- LiSiBO₄ in I-4, No. 82: DFT-r2SCAN formation energy -2.8 eV per atom